crystal; symmetry; theory; result
AlSe2; C2/m; PET-OMat-S+D3(BJ) (machine-learned potential); highest zone-centre vibration of the computed cell 373.8 cm⁻¹
Bi7Sb; R3m; PBEsol; "highest zone-centre vibration of the computed cell 115.4 cm⁻¹; energy of mixing from Bi and Sb in the R-3m structure 2.340 meV/atom"
In5Al2GaN8; Cm; PET-OMAD-S (machine-learned potential); "highest zone-centre vibration of the computed cell 697.1 cm⁻¹; energy of mixing from In5Al3N8 and In5Ga3N8 in the Cm structure 0.262 meV/atom"
PtSi2Ti2; C2/m; PET-MAD-S 1.6 (machine-learned potential); highest zone-centre vibration of the computed cell 498.8 cm⁻¹
Cd3S4Zn; P-43m; LDA; highest zone-centre vibration of the computed cell 308.8 cm⁻¹
SSeSi; P2/m; PET-OMat-S+D3(BJ) (machine-learned potential); "highest zone-centre vibration of the computed cell 519.6 cm⁻¹; energy of mixing from SiS2 and SiSe2 in the P-3m1 structure 14.09 meV/atom"
zinc orthosilicate; Cmc21; HSE06; highest zone-centre vibration of the computed cell 840.7 cm⁻¹
PbZn3TeSe2S; Pm; BEEF-vdW; "highest zone-centre vibration of the computed cell 282.9 cm⁻¹; energy of mixing from PbZn3TeSe3 and PbZn3TeS3 in the Pm structure -8.725 meV/atom"
AsP3; P-3m1; optPBE-vdW; "highest zone-centre vibration of the computed cell 472.5 cm⁻¹; energy of mixing from P and As in the P-3m1 structure 16.75 meV/atom"
TaVC2; P4/mmm; PET-MAD-S 1.6 (machine-learned potential); "highest zone-centre vibration of the computed cell 633.8 cm⁻¹; energy of mixing from TaC and VC in the Fm-3m structure 23.73 meV/atom"
Na2LaBiTeS3; Pm; r2SCAN; "highest zone-centre vibration of the computed cell 247.6 cm⁻¹; energy of mixing from Na2LaBiTe4 and Na2LaBiS4 in the P2/m structure 10.47 meV/atom"
AlGaIn2P4; I-4; PBEsol; "highest zone-centre vibration of the computed cell 427.9 cm⁻¹; energy of mixing from In3AlP4 and Ga3AlP4 in the I-42m structure 2.496 meV/atom"
Cl2F4K2Ti; C2/m; r2SCAN; highest zone-centre vibration of the computed cell 600.7 cm⁻¹
CaN2Zr; R-3m; PBEsol; highest zone-centre vibration of the computed cell 603.2 cm⁻¹